According to r²SCAN+rVV10, harmonic, at constant volume, orthorhombic ordered In$_{0.2}$Al$_{0.8}$N (space group Cmc2$_1$, no. 36) has a molar heat capacity at constant volume at 298 K (harmonic, r²SCAN) of 31.6 J/(mol K). According to r²SCAN, harmonic, at constant volume, tetragonal zirconium tantalum silicide (ZrTaSi) (space group I4/mmm, no. 139) has a molar heat capacity at constant volume at 298 K (harmonic, r²SCAN) of 67.8 J/(mol K). At the r²SCAN, harmonic, at constant volume level, hexagonal CHf$_2$Sb (space group P6$_3$/mmc, no. 194) shows a molar heat capacity at constant volume at 298 K (harmonic, r²SCAN) of 87.2 J/(mol K). According to r²SCAN, harmonic, at constant volume, cubic titanium vanadium oxide (TiV$_2$O$_7$) (space group Pa$\bar{3}$, no. 205) has a molar heat capacity at constant volume at 298 K (harmonic, r²SCAN) of 183 J/(mol K). According to r²SCAN, harmonic, at constant volume, LuOSe (space group C2/m) (element: Se) has a molar heat capacity at constant volume at 298 K (harmonic, r²SCAN) of 66.0 J/(mol K). At the r²SCAN, harmonic, at constant volume level, Na2AuAs (space group Cmcm) shows a molar heat capacity at constant volume at 298 K (harmonic, r²SCAN) of 96.4 J/(mol K). According to r²SCAN, harmonic, at constant volume, orthorhombic lanthanum rhodium antimonide (LaRh$_3$Sb$_2$) (space group Pnma, no. 62) (element: Sb) has a molar heat capacity at constant volume at 298 K (harmonic, r²SCAN) of 144.6 J/(mol K). When TiSi2 (Fddd) is measured, the heat capacity is 65.5 J/(mol K) (298.15 K). According to r²SCAN, harmonic, at constant volume, C54 TiSi2 (space group Fddd) has a molar heat capacity at constant volume at 298 K (harmonic, r²SCAN) of 63.9 J/(mol K). According to r²SCAN+rVV10, harmonic, at constant volume, As2TeSe2 (space group P21/c) has a molar heat capacity at constant volume at 298 K (harmonic, r²SCAN) of 119.0 J/(mol K). At the r²SCAN+rVV10, harmonic, at constant volume level, rhombohedral ordered NiTe$_{0.5}$S$_{1.5}$ (space group R$\bar{3}$m, no. 166) shows a molar heat capacity at constant volume at 298 K (harmonic, r²SCAN) of 66.9 J/(mol K). At the r²SCAN, harmonic, at constant volume level, orthorhombic intermetallic LiMg$_3$Zn (space group Cmcm, no. 63) shows a molar heat capacity at constant volume at 298 K (harmonic, r²SCAN) of 114.0 J/(mol K). At the r²SCAN, harmonic, at constant volume level, trigonal LuO$_6$SbSn (space group P312, no. 149) shows a molar heat capacity at constant volume at 298 K (harmonic, r²SCAN) of 167.4 J/(mol K). At the r²SCAN, harmonic, at constant volume level, Y4NiS3 (space group P2/c) shows a molar heat capacity at constant volume at 298 K (harmonic, r²SCAN) of 186.4 J/(mol K). At the r²SCAN, harmonic, at constant volume level, cubic cobalt palladium silicide (Co$_7$PdSi$_{16}$) (space group Fm$\bar{3}$m, no. 225) shows a molar heat capacity at constant volume at 298 K (harmonic, r²SCAN) of 504 J/(mol K). At the r²SCAN, harmonic, at constant volume level, Er2Hf2O7 (space group Fd-3m) (element: Er, at: L) shows a molar heat capacity at constant volume at 298 K (harmonic, r²SCAN) of 218 J/(mol K). At the r²SCAN, harmonic, at constant volume level, tetragonal ordered NaIn$_{0.5}$Al$_{0.5}$Te$_2$ (space group I$\bar{4}$, no. 82) shows a molar heat capacity at constant volume at 298 K (harmonic, r²SCAN) of 95.6 J/(mol K). In experiments on SrO2 (I4/mmm), the heat capacity is 69 J/(mol K) (298 K). At the r²SCAN, harmonic, at constant volume level, tetragonal strontium oxide (SrO$_2$) (space group I4/mmm, no. 139) shows a molar heat capacity at constant volume at 298 K (harmonic, r²SCAN) of 63.9 J/(mol K). According to r²SCAN+rVV10, harmonic, at constant volume, orthorhombic ordered CsBaSb$_{0.5}$P$_{0.5}$ (space group Cmm2, no. 35) (element: Ba) has a molar heat capacity at constant volume at 298 K (harmonic, r²SCAN) of 73.5 J/(mol K). According to r²SCAN, harmonic, at constant volume, cubic BiCSc$_3$ (space group Pm$\bar{3}$m, no. 221) has a molar heat capacity at constant volume at 298 K (harmonic, r²SCAN) of 110.0 J/(mol K). At the r²SCAN, harmonic, at constant volume level, tetragonal chromium titanium nitride (CrTiN$_2$) (space group I4$_1$/amd, no. 141) shows a molar heat capacity at constant volume at 298 K (harmonic, r²SCAN) of 73.6 J/(mol K). Experiment gives N4Si3 (P63/m) a heat capacity of 98 J/(mol K) (ceramic, hot-pressed, N4Si3 > 95%). According to r²SCAN, harmonic, at constant volume, beta-N$_4$Si$_3$ has a molar heat capacity at constant volume at 298 K (harmonic, r²SCAN) of 91.0 J/(mol K). According to r²SCAN+rVV10, harmonic, at constant volume, hexagonal barium aluminum germanide (BaAlGe) (space group P$\bar{6}$m2, no. 187) has a molar heat capacity at constant volume at 298 K (harmonic, r²SCAN) of 70.5 J/(mol K). At the r²SCAN, harmonic, at constant volume level, DyThNi4 (space group Pmmm) shows a molar heat capacity at constant volume at 298 K (harmonic, r²SCAN) of 144.0 J/(mol K). At the r²SCAN, harmonic, at constant volume level, Zn3SiO5 (space group P21) shows a molar heat capacity at constant volume at 298 K (harmonic, r²SCAN) of 162.0 J/(mol K).